DFT results

V5P2N (Pbam) by r2SCAN -> EFG Vzz (P) 2.27 ×10²¹ V/m², P-site field-gradient asymmetry parameter 0.68, EFG Vzz (N) -1.42 ×10²¹ V/m², N-site field-gradient asymmetry parameter 0.57, size of the N NMR quadrupolar coupling CQ 0.702 MHz, highest nuclear quadrupole resonance frequency of nitrogen 0.626 MHz
Mg4ZnS5 (R3m), uniaxially strained by +1.5% along [11-20] by evGW0@r2SCAN -> computed band gap 4.61 eV
niter (nitrate of potash) by r2SCANh -> computed minimum direct band gap 4.61 eV
Nb2Mo2C3 (C2/m) by r2SCAN -> EFG Vzz (Nb) 5.51 ×10²¹ V/m², Nb-site field-gradient asymmetry parameter 0.37, size of the Nb NMR quadrupolar coupling CQ 42.6 MHz, highest nuclear quadrupole resonance frequency of niobium 7.02 MHz, EFG Vzz (Mo) -7.09 ×10²¹ V/m², Mo-site field-gradient asymmetry parameter 0.03
CaMnBr4 (C2/m) by r2SCAN+SOC -> MAE 0.034 meV per magnetic atom
MgGa3 (I4/mmm) by r2SCAN -> dNN(Ga–Ga) 2.89 Å, Mg–Ga nearest-neighbor distance 2.89 Å
Al2HfN3 (P3m1) by r2SCAN (remark: the magnetic order is undecided) -> magnetic moment 0.01 μB per atom
Ni2As (Fm-3m), (111) surface plane, 6.2 Å slab by BLYP -> vacuum work function 4.17 eV
C13H11NOS (P21) by r2SCAN+rVV10 -> mean Bader effective charge QB of C 0.09 e, mean Bader effective charge QB of H 0.11 e, mean Bader effective charge QB of O -1.26 e, mean Bader effective charge QB of N -1.36 e, mean Bader effective charge QB of S 0.26 e
monoclinic sodium metathioantimonite (C2/c) by r2SCAN (remark: without LO-TO splitting) -> highest-frequency Γ mode without LO–TO splitting 317 cm⁻¹
MoGeBi (I4/mmm) by r2SCAN+rVV10 -> enthalpy of formation 0.05 eV atom⁻¹
cubic yttrium sesquioxide, Mg(i) defect by HSE06 (remark: further charges may be stable) -> zero-phonon line (ZPL) for hole capture at q = +1 4.74 eV, lattice relaxation energy for hole capture by the +1 charge state 1.24 eV, mean phonon energy ħω for hole capture at q = +1 50 meV, lower bound on the electron–phonon coupling strength (Huang–Rhys S) for hole capture at defect charge +1 24.7, classical nonradiative hole-trapping barrier (defect charge +1 before capture) 2.47 eV, peak emission energy Eem for hole capture at charge +1 (if radiative) 3.50 eV
a-WO (atomic ratio W:O = 25:75), V(O) defect, site-averaged by HSE06 (remark: this method missed its lab check; a learned potential made the glass; only 2 of 6 sites gave a value) -> vertical CTL (0 → +1) vs. VBM 2.89 eV, unrelaxed charge transition level, energy below E_CBM, 0 → +1 in the 0 geometry 0.96 eV
Cr(110) on top of β-gallia-type Al2O3(100) by r2SCAN+rVV10 with HSE06 band edges -> electron Schottky barrier 2.36 eV
Sr2Bi2O2Se3 (C2/m), 600 K by r2SCAN -> phonon frequency below which 50% of the heat is carried 41 cm⁻¹, phonon frequency below which 90% of the heat is carried 316 cm⁻¹
Ba2SrY2Cu2PtO10 (C2/m), 600 K by r2SCAN -> Λ_median of heat-carrying phonons 8.8 nm, v_median of heat-carrying phonons 2.4 km s⁻¹, median lifetime of heat-carrying phonons 3.8 ps
Sr2Au2Sn (Immm) by r2SCAN+rVV10 -> Drude plasma frequency for E ∥ a 3.99 eV, b-axis plasma frequency 4.55 eV, plasma frequency ωp along c 1.87 eV, maximum directional plasma frequency ωp,max 4.55 eV
C14H14O4 (P-1) by r2SCAN+rVV10 -> formation energy relative to the convex hull 174 meV atom⁻¹, cohesive energy per atom 5.04 eV atom⁻¹, density ρ 1.55 g/cm3
Ga2Te3 (Cc), Te on Ga's site, site 4a at 0.03 0.25 0.5, in the growth that favours it most by r2SCAN+rVV10 with HSE06 band edges -> defect formation energy with EF halfway between the VBM and CBM 1.17 eV
La2Ni2Ge (Immm) by r2SCAN -> ħω_p 2.51 eV, rms band velocity at the Fermi level 3.80 ×10⁵ m/s, electrical resistivity times electron MFP 31.5 ×10⁻¹⁶ Ω m², lowest Drude plasma frequency 2.35 eV, max. plasma freq. 2.77 eV, product of resistivity and electron mean free path along the most favourable axis 27.9 ×10⁻¹⁶ Ω m²
Ru9Zn7Sb8 (Fm-3m) by r2SCAN -> occupation n_5p per Sb atom 3.4, Sb 5p-band center vs. EF (occupied states) -3.59 eV
Ti5Te (Cmmm), (010) surface plane, TiTe termination above 2 Ti and, on the other side, 2 Ti termination above 2 Ti by r2SCAN -> averaged surface energy E_surf 1.02 J m⁻², average tensile surface stress (τ11 + τ22)/2 0.0 N/m
GaMoO4 (I41md) by r2SCAN+U -> magnetic moment 0.00 μB per atom
BaCaPb (Pnma), at 3 GPa by r2SCAN -> longest Ba–X distance (X = first-shell neighbor) 4.510 Å, relative volume change -8.569 %